DFT results

r2SCAN meta-GGA gives Sc5Ir2 (C2/c) an absorption of a small sphere in water (400 to 700 nm) of 16 μm²/μm³ and an absorption of a small sphere in water (700 to 1350 nm) of 6.6 μm²/μm³.
r2SCAN meta-GGA gives Sr4SnTe5 (I4/mmm) a lowest optical phonon at the zone centre (negative if imaginary) of -73.93 cm⁻¹.
r2SCAN meta-GGA gives Gd2SnS5 (Pbam) an elastic constant (C44) of 56.3 GPa, an elastic constant (C55) of 44.2 GPa and an elastic constant (C66) of 38.9 GPa.
r2SCAN meta-GGA predicts that Y2ZrO5 (Cmcm) has a volume of 16 Å³ per atom.
HSE06 hybrid DFT gives SnBiTe3 (P21/m) (remark: doubtful: it includes the strain energy of another functional's geometry) a formation energy of -0.2 eV per atom.
r2SCAN meta-GGA gives Ta4SiP (P4/mcc) an interband ε2 (0.5 eV) of 58, an interband ε2 (0.75 eV) of 39, an interband ε2 (1 eV) of 33, an interband ε2 (1.25 eV) of 29, an interband ε2 (1.5 eV) of 24 and an interband ε2 (2 eV) of 22.
r2SCAN+U+rVV10 predicts that Rb2CuMnI6 (Cm) has a nearest neighbours (Cu–I) of 2.53 Å, a nearest neighbours (Mn–I) of 2.71 Å and a nearest neighbours (Rb–I) of 3.64 Å.
r2SCAN meta-GGA predicts that Mg3Pd4Cu (R-3m) has a unscreened plasma energy of free electrons of 5.84 eV, a lowest plasmon of 15.03 eV, a plasmonic quality −ε1/ε2 at 633 nm of 0.64, a sunlight absorbed by an opaque piece of 30 %, a daylight through a 10 nm film of 33 % and a width of hyperbolic range of 0.00 eV.
r2SCAN meta-GGA predicts that Sc3Fe4Si4 (Immm) has a density of 4.77 g/cm³.
r2SCAN meta-GGA gives Sn2Ge5Si (C2/m) a formation energy of 0.0 eV per atom.
r2SCAN+rVV10 predicts that C20H10Cl2N2O2 (dichloroquinacridone) (P-1) has a nearest neighbours (H–N) of 1.02 Å, a nearest neighbours (C–H) of 1.08 Å, a nearest neighbours (C–O) of 1.25 Å, a nearest neighbours (C–N) of 1.36 Å, a nearest neighbours (C–C) of 1.37 Å and a nearest neighbours (C–Cl) of 1.74 Å.
r2SCAN meta-GGA predicts that HfTi3C4 (Pm-3m) has a bulk modulus of 253 GPa.
r2SCAN meta-GGA predicts that the MgCu2-type lanthanum dialuminide (100) surface (terminated by a half layer of La, with 2 Al beneath) has a surface energy of 1.3 J/m².
r2SCAN meta-GGA predicts that BaCaLaBiO6 (P-1) has an elastic constant (C45) of -4.9 GPa, an elastic constant (C46) of -3.6 GPa and an elastic constant (C56) of 6.4 GPa.
r2SCAN shifted to the HSE06 gap + spin-orbit coupling predicts that Ba3Bi2F12 (P1) has an onset of direct absorption at 1 per μm of 5.76 eV, a calculated onset above band gap of 0.02 eV, an onset of direct absorption at 10 per μm of 5.86 eV, a direct absorption at 589 nm of 0.00 per μm and an efficiency of an ideal solar cell 0.5 μm thick by direct absorption of 0.0 %.
Eliashberg theory (on r2SCAN's linear response, with PBEsol's spin-orbit correction) predicts that ThPa3C4 (Cmmm) (spin-orbit: if heavy) has a superconducting temperature by isotropic Eliashberg theory in r2SCAN, with any correction for spin-orbit coupling of 10.5 K, a superconducting temperature by anisotropic Eliashberg theory in r2SCAN, with any correction for spin-orbit coupling of 13.6 K, an electron-phonon coupling λ in r2SCAN, with any correction for spin-orbit coupling of 0.83, a logarithmic mean energy of the phonons that couple in r2SCAN, with any correction for spin-orbit coupling of 23.2 meV, a Sommerfeld coefficient γ in r2SCAN, with any correction for spin-orbit coupling of 30.27 mJ/(mol K²) and a London penetration depth without defects in r2SCAN, with any correction for spin-orbit coupling of 70 nm.
r2SCAN meta-GGA predicts that SrAuGe (P-6m2) has a bulk modulus of 58 GPa.
r2SCAN meta-GGA predicts that MgAl4 (I4/m) has a shear modulus of 35.4 GPa, a Young's modulus of 92.2 GPa, a Poisson ratio of 0.30, a density of 2.58 g/cm³, a hydrostatic bulk modulus of 77.2 GPa and a universal anisotropy index of 0.38.
r2SCAN meta-GGA predicts that Pd5In (C2/m) (constrained to the Pd5Ag lattice) has a density of states within about 0.2 eV of the Fermi level of 0.763 states/eV per atom.
r2SCAN+U gives CaMo(BO3)2 (C2/c) a quadrupole coupling size (Mo) of 7.31 MHz, a highest NQR line (Mo) of 1.96 MHz, a field gradient Vzz (B) of 2.73 ×10²¹ V/m², a field gradient's asymmetry (B) of 0.06, a quadrupole coupling size (B) of 2.68 MHz and a highest NQR line (B) of 1.34 MHz.
rSCAN predicts that a Si_Ge center (site 3 of 3) in Sr2Zn3InGe4 (P-4m2) (25% Si substitution) has a density of states within about 0.4 eV of the Fermi level of 0.207 states/eV per atom.
HSE06 hybrid DFT gives the Sr3AlAs3 (201) surface (Cmce) (Sr-terminated, with As, Sr, As, Al, Sr, As and Sr beneath, from the bulk band edges) a surface electron affinity of 2.1 eV.
r2SCAN meta-GGA predicts that MnPd8Ge2 (C2/m) has a net magnetic moment of 0.0 μB per atom.
HSE06 + spin-orbit coupling predicts that AgPtAsS2 (Cmc21) has a undoped Seebeck coefficient (a, 600 K) of 27 μV/K, a undoped Seebeck coefficient (b, 600 K) of -260 μV/K, a undoped Seebeck coefficient (b, 900 K) of -206 μV/K, a undoped Seebeck coefficient (c, 600 K) of -443 μV/K and a undoped Seebeck coefficient (c, 900 K) of -302 μV/K.
r2SCAN+rVV10 gives CH6F6N3P (R-3m) an energy above hull of 0.0 meV/atom, a cohesive energy of 4.12 eV/atom and a density of 2.26 g/cm³.
r2SCAN+U predicts that RaPuO4(OH)·H2O (P-1) has an energy above hull of 14 meV/atom and a density of 6.35 g/cm³.
r2SCAN meta-GGA gives LuNi (Pnma) a density of 10.47 g/cm³, an energy above competing phases of -48 meV/atom, a cohesive energy of 4.91 eV/atom and a states at Fermi level of 0.58 per eV per atom.
r2SCAN+U gives triclinic perovskite bismuth nickel oxide an energy above hull of 26 meV/atom, a density of 8.87 g/cm³ and a formation energy with spin-orbit coupling of -1.094 eV/atom.
MS1 gives the (10-10) surface of YRu2 (P63/mmc) (13.5 Å film) a calculated band gap of 0.0 eV. Measurements on bulk YRu2 (C14, P63/mmc) find a band gap of 0 eV (a metal, no gap).
r2SCAN meta-GGA gives Zn6As5 (R-3c) a mean Bader basin volume (Zn) of 14.6 Å³ and a mean Bader basin volume (As) of 24.7 Å³.
r2SCAN shifted to the HSE06 gap predicts that FrBa2Nb3O10 (P4/mmm) has a refractive index at long wavelengths of 2.09, an electronic permittivity of 4.36, a refractive index at 589 nm of 2.15, a birefringence at long wavelengths of 0.025, a birefringence at 589 nm of 0.014 and a Abbe number of 24.
GGA-PBEsol gives Sc2Hf2BiSb (I4mm) a lowest optical phonon at the zone centre (negative if imaginary) of 72.52 cm⁻¹.